Simulation summary

compound & space group & theory & result \\
\hline
Rb$_{4}$NaCe$_{3}$Se$_{8}$ & R-3m, #166 & r²SCAN+rVV10 & 5d-projected local density of states at the Fermi level per eV per cerium atom 0.005; 4f-projected local density of states at the Fermi level per eV per cerium atom 4.91; 4p-projected local density of states at the Fermi level per eV per selenium atom 0.004 \\
ZrTiZn$_{17}$ & R3m, #160 & r2SCAN & 4d-projected local density of states at the Fermi level per eV per zirconium atom 1.09; 3d-projected local density of states at the Fermi level per eV per titanium atom 2.00; 3d-projected local density of states at the Fermi level per eV per zinc atom 0.006 \\
V$_{2}$Mn & I4/mmm, #139 & r2SCAN & 3d-projected local density of states at the Fermi level per eV per vanadium atom 0.47; 3d-projected local density of states at the Fermi level per eV per manganese atom 0.25 \\
MnNi$_{2}$Ge$_{3}$ & Cmmm, #65 & r2SCAN & 3d-projected local density of states at the Fermi level per eV per manganese atom 0.56; 3d-projected local density of states at the Fermi level per eV per nickel atom 0.64; 4s-projected local density of states at the Fermi level per eV per germanium atom 0.068; 4p-projected local density of states at the Fermi level per eV per germanium atom 0.34 \\
Ca$_{3}$Pt$_{9}$B$_{2}$As & P-3m1, #164 & r2SCAN & 3d-projected local density of states at the Fermi level per eV per calcium atom 0.15; 5d-projected local density of states at the Fermi level per eV per platinum atom 0.19; 2p-projected local density of states at the Fermi level per eV per boron atom 0.20; 4s-projected local density of states at the Fermi level per eV per arsenic atom 0.016; 4p-projected local density of states at the Fermi level per eV per arsenic atom 0.29 \\
Ti$_{2}$V$_{2}$Pd & I4/mmm, #139 & r2SCAN & 3d-projected local density of states at the Fermi level per eV per titanium atom 0.77; 3d-projected local density of states at the Fermi level per eV per vanadium atom 1.08; 4d-projected local density of states at the Fermi level per eV per palladium atom 0.16 \\
Sr$_{2}$Ag$_{4}$BiSb$_{3}$ & P-4m2, #115 & r²SCAN+rVV10 & 4d-projected local density of states at the Fermi level per eV per strontium atom 0.14; 4d-projected local density of states at the Fermi level per eV per silver atom 0.063; 6s-projected local density of states at the Fermi level per eV per bismuth atom 0.034; 6p-projected local density of states at the Fermi level per eV per bismuth atom 0.55; 5s-projected local density of states at the Fermi level per eV per antimony atom 0.032; 5p-projected local density of states at the Fermi level per eV per antimony atom 0.37 \\
Ta$_{2}$CuZn & P4mm, #99 & r2SCAN & 5d-projected local density of states at the Fermi level per eV per tantalum atom 0.90; 3d-projected local density of states at the Fermi level per eV per copper atom 0.11; 3d-projected local density of states at the Fermi level per eV per zinc atom 0.014 \\
Cr$_{32}$N$_{3}$ & P2/m, #10 & r2SCAN & 3d-projected local density of states at the Fermi level per eV per chromium atom 0.36; 2p-projected local density of states at the Fermi level per eV per nitrogen atom 0.072 \\
TiRhPt$_{3}$ & C2/m, #12 & r2SCAN & 3d-projected local density of states at the Fermi level per eV per titanium atom 0.37; 4d-projected local density of states at the Fermi level per eV per rhodium atom 1.36; 5d-projected local density of states at the Fermi level per eV per platinum atom 0.75 \\
SrPd3Au9 & C2/m & r2SCAN & 4d-projected local density of states at the Fermi level per eV per strontium atom 0.21; 4d-projected local density of states at the Fermi level per eV per palladium atom 0.32; 5d-projected local density of states at the Fermi level per eV per gold atom 0.095 \\
La$_{3}$RuRh & P2$_{1}$/c, #14 & r2SCAN & 5d-projected local density of states at the Fermi level per eV per lanthanum atom 0.49; 4f-projected local density of states at the Fermi level per eV per lanthanum atom 0.041; 4d-projected local density of states at the Fermi level per eV per ruthenium atom 0.27; 4d-projected local density of states at the Fermi level per eV per rhodium atom 0.18 \\
LaTi2Rh2 & I4/mmm & r2SCAN & 5d-projected local density of states at the Fermi level per eV per lanthanum atom 1.05; 4f-projected local density of states at the Fermi level per eV per lanthanum atom 0.091; 3d-projected local density of states at the Fermi level per eV per titanium atom 1.28; 4d-projected local density of states at the Fermi level per eV per rhodium atom 0.20 \\
VW$_{4}$Mo$_{2}$ & P-1, #2 & r2SCAN & 3d-projected local density of states at the Fermi level per eV per vanadium atom 0.49; 5d-projected local density of states at the Fermi level per eV per tungsten atom 0.29; 4d-projected local density of states at the Fermi level per eV per molybdenum atom 0.35 \\